Calculated properties

According to r2SCAN meta-GGA, HfPt₆Sn in #123 has an interband ε_2 at 0.5 eV of 11, an interband ε_2 at 0.75 eV of 19, an interband ε_2 at 1 eV of 21, an interband ε_2 at 1.25 eV of 30, an interband ε_2 at 1.5 eV of 39 and an interband ε_2 at 2 eV of 30.